DFT results

DFT (r2SCAN) predicts that W$_2$VTi (space group F$\bar{4}$3m) has an interband ε$_2$ at 3 eV of 19 and an interband ε$_2$ at 5 eV of 20.

DFT (r2SCAN) gives Zr$_6$CON (space group P4$_2$nm) an interband ε$_2$ at 0.5 eV of 38, an interband ε$_2$ at 0.75 eV of 31, an interband ε$_2$ at 1 eV of 28, an interband ε$_2$ at 1.25 eV of 22, an interband ε$_2$ at 1.5 eV of 18 and an interband ε$_2$ at 2 eV of 13.

DFT (r2SCAN) gives Rh$_4$CaSb$_{12}$ (space group Im$\bar{3}$) an interband ε$_2$ at 0.5 eV of 37, an interband ε$_2$ at 0.75 eV of 21, an interband ε$_2$ at 1 eV of 9.3, an interband ε$_2$ at 1.25 eV of 6.5, an interband ε$_2$ at 1.5 eV of 14 and an interband ε$_2$ at 2 eV of 28.

DFT (r2SCAN) gives Bi$_6$Rh$_7$Y$_4$ (space group Im$\bar{3}$m) an interband ε$_2$ at 3 eV of 12 and an interband ε$_2$ at 5 eV of 10.

DFT (r2SCAN) gives InAg$_9$Mg$_2$ (space group P4/mmm) an interband ε$_2$ at 0.5 eV of 94, an interband ε$_2$ at 0.75 eV of 25, an interband ε$_2$ at 1 eV of 9.7, an interband ε$_2$ at 1.25 eV of 4.7, an interband ε$_2$ at 1.5 eV of 2.8 and an interband ε$_2$ at 2 eV of 3.4.

DFT (r2SCAN) predicts that WMg$_2$B$_6$ (space group P6/mmm) has an interband ε$_2$ at 3 eV of 11 and an interband ε$_2$ at 5 eV of 9.0.

DFT (r2SCAN) predicts that SrNiP (space group P213) has an interband ε$_2$ at 0.5 eV of 60, an interband ε$_2$ at 0.75 eV of 42, an interband ε$_2$ at 1 eV of 11, an interband ε$_2$ at 1.25 eV of 6.1, an interband ε$_2$ at 1.5 eV of 16 and an interband ε$_2$ at 2 eV of 10.

r2SCAN+rVV10 gives AgIn4SbSe8 (space group R3m) an interband ε$_2$ at 3 eV of 8.6 and an interband ε$_2$ at 5 eV of 9.2.

DFT (r2SCAN) gives AgPd$_5$Y$_3$ (space group P6$_3$/mcm) an interband ε$_2$ at 3 eV of 11 and an interband ε$_2$ at 5 eV of 6.7.

DFT (r2SCAN) gives Cu$_3$Ni$_4$Ge (space group Pmma) an interband ε$_2$ at 3 eV of 9.8 and an interband ε$_2$ at 5 eV of 7.1.

DFT (r2SCAN) predicts that PbPd$_2$Y$_2$ (space group P4/mbm) has an interband ε$_2$ at 0.5 eV of 53, an interband ε$_2$ at 0.75 eV of 46, an interband ε$_2$ at 1 eV of 36, an interband ε$_2$ at 1.25 eV of 20, an interband ε$_2$ at 1.5 eV of 18 and an interband ε$_2$ at 2 eV of 17.

DFT (r2SCAN) gives Ag$_2$Ba$_2$Na (space group P4/mbm) an interband ε$_2$ at 0.5 eV of 54, an interband ε$_2$ at 0.75 eV of 30, an interband ε$_2$ at 1 eV of 29, an interband ε$_2$ at 1.25 eV of 21, an interband ε$_2$ at 1.5 eV of 13 and an interband ε$_2$ at 2 eV of 6.6.